Simulation summary

HgZnGeTe4 in #82, temperature: 600, bands: hse06, carriers: electrons, doping: 19 by perturbation theory (r²SCAN) -> electronic contribution to the dielectric constant as entered in AMSET 10.1
TlBi2 in P6/mmm by r²SCAN+rVV10 -> dip position in the reflection spectrum 470 nm, dip reflectance 60 %
NiSnO3 (nickel stannate) in #148 by r²SCAN+U -> bulk modulus B 183 GPa
ScNi3C in Pm-3m by DFT-r2SCAN -> ε1 at 633 nm 5.8, Im(ε) at 633 nm 13
ZnS (zinc(II) sulfide) in #156, shear strain of +1.8% between the [0001] and [1-100] directions by DFT-PBEsol -> lowest ω_opt(Γ) (< 0 if imaginary) 32.98 cm⁻¹, one-third of the trace of the high-frequency dielectric tensor 6.062, direction-averaged n(0) 2.462 [lab value: unstrained ZnS (phase not stated): electronic permittivity 5.1 (square of refractive index); unstrained ZnS (β, F-43m): refractive index 2.4]
Ca2SnO4 in Pbam, Li on Ca's site, in the growth that favours it most by r²SCAN with HSE06 band edges -> defect formation enthalpy with the Fermi energy at midgap 0.88 eV
Pd3C2 in P-31m by DFT-r2SCAN (remark: the magnetic order is undecided) -> maximum magnetic moment on an individual atom 0.49 μ_B, net magnetization 0.23 T, magnitude of the spin polarization at the Fermi level 81 %, energy of the lowest non-ferromagnetic order relative to the ferromagnetic state 0.0 meV per magnetic atom
As2STeSe in #10, keeping the Sb2STeSe lattice by rVV10 -> lowest ω_opt(Γ) (< 0 if imaginary) -142.8 cm⁻¹